Simulation summary

According to r²SCAN+rVV10, trigonal ScAs3S6 (P3, no. 143) has a conventional cell volume of 1505 Å³ and a number of atoms in the cell of 60. At the PBEsol level, trigonal PbHgSSe (P3m1, no. 156) shows a conventional cell volume of 124.2 Å³ and a number of formula units Z of 1.